Computed values

* Li2CuPb [No. 216]: DFT-LDA lowest Γ-point phonon frequency excluding acoustic modes (imaginary reported as negative) 141.6 1/cm
* Nb3TaN4 [No. 187]: DFT (PBEsol) lowest Γ-point phonon frequency excluding acoustic modes (imaginary reported as negative) 110.8 1/cm, phonon-limited basal-plane resistivity at 300 K 17.91 micro-ohm cm, c-axis electron-phonon resistivity at 300 K 14.83 micro-ohm cm, electron-phonon coupling parameter 0.191, 300 K electron mean free path 14.50 nm